Computed values

Ba3Si6O9N4 (P3)
functional: r²SCAN
root-mean-square displacement of Ba along one axis at 298 K: 0.088 angstrom
root-mean-square displacement of Si along one axis at 298 K: 0.065 angstrom
root-mean-square displacement of O along one axis at 298 K: 0.093 angstrom
root-mean-square displacement of N along one axis at 298 K: 0.078 angstrom

La₂BiInO₇ (#74)
functional: r²SCAN
root-mean-square displacement of La along one axis at 298 K: 0.074 angstrom
root-mean-square displacement of Bi along one axis at 298 K: 0.056 angstrom
root-mean-square displacement of In along one axis at 298 K: 0.064 angstrom
root-mean-square displacement of O along one axis at 298 K: 0.084 angstrom

CsCd(NO₂)₃ (#146)
functional: r²SCAN
root-mean-square displacement of Cs along one axis at 298 K: 0.138 angstrom
root-mean-square displacement of Cd along one axis at 298 K: 0.120 angstrom
root-mean-square displacement of N along one axis at 298 K: 0.133 angstrom
root-mean-square displacement of O along one axis at 298 K: 0.164 angstrom

RbSm₃F₁₀ (#225)
functional: r²SCAN
root-mean-square displacement of Rb along one axis at 298 K: 0.134 angstrom
root-mean-square displacement of Sm along one axis at 298 K: 0.072 angstrom
root-mean-square displacement of F along one axis at 298 K: 0.111 angstrom

Ba₂ScHO₃ (#107)
functional: r²SCAN
root-mean-square displacement of Ba along one axis at 298 K: 0.085 angstrom
root-mean-square displacement of Sc along one axis at 298 K: 0.072 angstrom
root-mean-square displacement of O along one axis at 298 K: 0.100 angstrom
root-mean-square displacement of H along one axis at 298 K: 0.171 angstrom

Zn₂SiSe₄ (#121)
functional: r²SCAN
root-mean-square displacement of Zn along one axis at 298 K: 0.114 angstrom
root-mean-square displacement of Si along one axis at 298 K: 0.095 angstrom
root-mean-square displacement of Se along one axis at 298 K: 0.101 angstrom

KBiW2O8 (C2/c)
functional: r²SCAN
root-mean-square displacement of K along one axis at 298 K: 0.141 angstrom
root-mean-square displacement of Bi along one axis at 298 K: 0.089 angstrom
root-mean-square displacement of W along one axis at 298 K: 0.072 angstrom
root-mean-square displacement of O along one axis at 298 K: 0.102 angstrom

Cu2(AsO4)Cl (P21/m)
functional: r²SCAN
root-mean-square displacement of Cu along one axis at 298 K: 0.100 angstrom
root-mean-square displacement of As along one axis at 298 K: 0.078 angstrom
root-mean-square displacement of O along one axis at 298 K: 0.107 angstrom
root-mean-square displacement of Cl along one axis at 298 K: 0.107 angstrom

ZnSnP₂ (#115)
functional: r²SCAN
root-mean-square displacement of Zn along one axis at 298 K: 0.099 angstrom
root-mean-square displacement of Sn along one axis at 298 K: 0.086 angstrom
root-mean-square displacement of P along one axis at 298 K: 0.086 angstrom

Y₆Zn₂₃ (#225)
functional: r²SCAN
root-mean-square displacement of Y along one axis at 298 K: 0.085 angstrom
root-mean-square displacement of Zn along one axis at 298 K: 0.095 angstrom

Sr2Cu2HfS5 (C2/m)
functional: r²SCAN
root-mean-square displacement of Sr along one axis at 298 K: 0.115 angstrom
root-mean-square displacement of Cu along one axis at 298 K: 0.115 angstrom
root-mean-square displacement of Hf along one axis at 298 K: 0.090 angstrom
root-mean-square displacement of S along one axis at 298 K: 0.092 angstrom

SrSm₂Al₂O₇ (#139)
functional: r²SCAN
root-mean-square displacement of Sr along one axis at 298 K: 0.070 angstrom
root-mean-square displacement of Sm along one axis at 298 K: 0.061 angstrom
root-mean-square displacement of Al along one axis at 298 K: 0.059 angstrom
root-mean-square displacement of O along one axis at 298 K: 0.076 angstrom

MgMn₂F₆ (#136)
functional: r²SCAN+U
root-mean-square displacement of Mg along one axis at 298 K: 0.085 angstrom
root-mean-square displacement of Mn along one axis at 298 K: 0.089 angstrom
root-mean-square displacement of F along one axis at 298 K: 0.111 angstrom

Ba₂ReO₅ (#62)
functional: r²SCAN
root-mean-square displacement of Ba along one axis at 298 K: 0.092 angstrom
root-mean-square displacement of Re along one axis at 298 K: 0.067 angstrom
root-mean-square displacement of O along one axis at 298 K: 0.108 angstrom

tetragonal WSi₂ (#139)
functional: r²SCAN
root-mean-square displacement of W along one axis at 298 K: 0.042 angstrom
root-mean-square displacement of Si along one axis at 298 K: 0.058 angstrom

GaP (#136)
functional: r²SCAN
root-mean-square displacement of Ga along one axis at 298 K: 0.088 angstrom
root-mean-square displacement of P along one axis at 298 K: 0.084 angstrom

α-Na₂MoO₄
functional: r²SCAN
root-mean-square displacement of Na along one axis at 298 K: 0.109 angstrom
root-mean-square displacement of Mo along one axis at 298 K: 0.080 angstrom
root-mean-square displacement of O along one axis at 298 K: 0.103 angstrom

NiAs-type MnSe (#194)
functional: r²SCAN
root-mean-square displacement of Mn along one axis at 298 K: 0.112 angstrom
root-mean-square displacement of Se along one axis at 298 K: 0.089 angstrom

Tl₂TiO₃ (#62)
functional: r²SCAN
root-mean-square displacement of Tl along one axis at 298 K: 0.139 angstrom
root-mean-square displacement of Ti along one axis at 298 K: 0.095 angstrom
root-mean-square displacement of O along one axis at 298 K: 0.134 angstrom

monoclinic FeNbO₄ (#13)
functional: r²SCAN+U
root-mean-square displacement of Fe along one axis at 298 K: 0.067 angstrom
root-mean-square displacement of Nb along one axis at 298 K: 0.060 angstrom
root-mean-square displacement of O along one axis at 298 K: 0.074 angstrom